Calculated properties

## ordered TiGe$_{0.5}$Si$_{0.5}$ (P2$_1$/m, monoclinic)
r2SCAN results
single-axis rms displacement u$_{rms}$ (Ti, 0 K): 0.041 Å
single-axis rms displacement u$_{rms}$ (Ge, 0 K): 0.037 Å
single-axis rms displacement u$_{rms}$ (Si, 0 K): 0.045 Å

## Ga$_2$Rh$_4$FeSc (P4/mmm, tetragonal)
r2SCAN results
shear modulus μ: 90.5 GPa
Young's modulus: 236 GPa
Poisson's ratio σ: 0.30
volumetric mass density: 9.62 g/cm3
bulk modulus: 198 GPa
universal anisotropy factor A$_U$: 0.11

## Ag5Al4 (P-1)
r2SCAN results
reflectance at 450 nm: 71 %
reflectance at 550 nm: 69 %
reflectance at 633 nm: 70 %
reflectance at 650 nm: 70 %

## MgBeSe2 (Cm), at 600 K
r2SCAN results
median heat-carrier MFP: 43 nm
median heat-carrier speed: 2.6 km/s
thermal-conductivity-weighted median phonon lifetime: 15 ps

## calcium sulphate (Pnma, orthorhombic)
r²SCAN+rVV10 results
volumetric mass density: 2.94 g/cm3
decomposition energy ΔE$_d$ (compound minus competing phases): 48 meV/atom
cohesion energy: 5.18 eV per atom
experiment: CaSO4 (Cmcm): cohesive energy 2887.8 kJ/mol, or 4.9883 eV per atom (298 K, standard enthalpy of atomisation); CaSO4 (anhydrite, Cmcm): density 2.9 g/cm³ (given as specific gravity)

## amorphous Si36As24Te40
r²SCAN+rVV10 results
remark: a learned potential made the glass; this method failed its lab check; its conductivities tend to be low
harmonic Allen-Feldman heat conductivity at room temperature: 0.137 W/mK
thermal diffusivity κ/(ρc) at room temperature: 0.112 mm²/s

## C$_{18}$H$_{18}$N$_8$Pd (P$\bar{1}$, triclinic)
r²SCAN+rVV10 results
bulk modulus B: 14 GPa

## NaCeClF4 (C2/m)
r²SCAN shifted to the HSE06 gap results
computed offset of the absorption onset above the band gap: 0.04 eV
lowest photon energy with direct absorption coefficient α$_{dir}$ ≥ 10 μm⁻¹: 2.71 eV
absorption coefficient at 589 nm from direct transitions: 0.00 per μm
ideal solar conversion efficiency of a 0.5 micron thick PV cell without phonon-assisted absorption: 13.8 %

## MnSnB$_2$O$_6$ (R$\bar{3}$, rhombohedral)
r²SCAN+U results
√⟨u_c²⟩ of Mn at 298 K: 0.076 Å
u$_{rms}$,⊥c(Mn, 298 K): 0.076 Å
√⟨u_c²⟩ of Sn at 298 K: 0.064 Å
u$_{rms}$,⊥c(Sn, 298 K): 0.056 Å
√⟨u_c²⟩ of B at 298 K: 0.076 Å
u$_{rms}$,⊥c(B, 298 K): 0.065 Å

## PdMoZr$_2$ (P4/mmm, tetragonal)
r2SCAN results
ΔE$_f$: -0.41 eV per atom

## CaAlO$_4$B (Ccc2, orthorhombic), holes
r²SCAN + spin-orbit coupling results
remark: The holes are so heavy that they may hop rather than move in bands, which the calculation assumes
600 K Seebeck coefficient when doped to 1e+18 carriers per cubic centimeter: 822 μV K⁻¹
600 K Seebeck coefficient when doped to 1e+19 carriers per cubic centimeter: 623 μV K⁻¹
600 K Seebeck coefficient when doped to 1e+20 carriers per cubic centimeter: 425 μV K⁻¹
600 K Seebeck coefficient when doped to 1e+21 carriers per cubic centimeter: 232 μV K⁻¹

## Cs2RbIrO4 (I-4m2)
r2SCAN results
ΔE$_{hull}$: 12 meV/atom
cohesion energy: 3.93 eV per atom
volumetric mass density: 5.75 g/cm3
formation energy per atom including spin-orbit coupling: -1.357 eV per atom

## Ti$_2$N$_2$O (Cmc2$_1$, orthorhombic)
PBEsol results
remark: doubtful
hole eff. mass (directional harmonic avg.): 1.922 m0

## Sn$_3$Co$_2$La$_3$ (C2/m, monoclinic)
r2SCAN results
elastic tensor component C$_{44}$: 42.7 GPa
elastic tensor component C$_{55}$: 14.4 GPa
elastic tensor component C$_{66}$: 42.9 GPa
elastic tensor component C$_{15}$: 5.5 GPa
elastic tensor component C$_{25}$: -5.2 GPa
elastic tensor component C$_{35}$: 2.6 GPa

## Sn$_2$Sb$_2$Te$_5$ (P$\bar{3}$m1, trigonal)
r²SCAN+rVV10 results
density of states at the Fermi level: 0.072 per eV per atom

## AlIn$_3$P$_2$As$_2$ (Amm2, orthorhombic), +0.5% uniaxial strain along [001]
PBEsol results
lowest Γ-point phonon frequency excluding acoustic modes (imaginary reported as negative): 43.41 1/cm